Simulation summary

Calculations on MgZn₃Hg₂TeSSe₄ [Cm, monoclinic] (SL with (m, n) = (2, 2)) with DFT-HSE06 yield a mean S–neighbor distance (4 nearest neighbors) of 2.488 Å and a mean Te–neighbor distance (4 nearest neighbors) of 2.700 Å.